AuPb2I7 (P-1) by r2SCAN + SOC (remark: The undoped crystal's own electrons and holes change the coefficient by 10 μV/K or more up to 10¹⁸ per cm³ at 600 K and up to 10¹⁹ at 900 K, and the second set's often at heavier doping and lower temperature too. Those values, of which some even have their sign reversed, hang on the gap, and on giving electrons and holes the same relaxation time. r2SCAN usually makes a gap too narrow. HSE06 gives these bands a gap of 1.29 eV) → intrinsic Seebeck coefficient along the direction of highest electrical conductivity at 600 K -675 uV/K, intrinsic Seebeck coefficient along the direction of highest electrical conductivity at 900 K -482 uV/K, intrinsic thermopower along the second most conductive direction at 600 K 466 uV/K, intrinsic thermopower along the second most conductive direction at 900 K 368 uV/K, thermopower S at 600 K (undoped, direction of third-highest electrical conductivity) 705 uV/K, thermopower S at 900 K (undoped, direction of third-highest electrical conductivity) 548 uV/K
ZnBa2As2 (Ibam), at 300 K by r2SCAN+rVV10 → lattice thermal conductivity along the a axis within a single 100 nm grain 1.2 W m⁻¹ K⁻¹, single-grain lattice thermal conductivity κ_l (b axis, 100 nm grain) 0.91 W m⁻¹ K⁻¹, lattice thermal conductivity κ_L of an individual 100 nm crystallite along the c axis 1.6 W m⁻¹ K⁻¹
berndtite (SnS2) (P-3m1), holes by HSE06 + SOC → (PF/τ)_max (300 K) 38 ×10¹⁰ W/(m K² s), (PF/τ)_max (600 K) 92 ×10¹⁰ W/(m K² s), (PF/τ)_max (900 K) 130 ×10¹⁰ W/(m K² s)
Y2MgTe4 (C2/m) by HSE06 + SOC → intrinsic Seebeck coefficient along the direction of highest electrical conductivity at 600 K -451 uV/K, intrinsic Seebeck coefficient along the direction of highest electrical conductivity at 900 K -325 uV/K, intrinsic thermopower along the second most conductive direction at 900 K -10 uV/K, thermopower S at 600 K (undoped, direction of third-highest electrical conductivity) 733 uV/K, thermopower S at 900 K (undoped, direction of third-highest electrical conductivity) 594 uV/K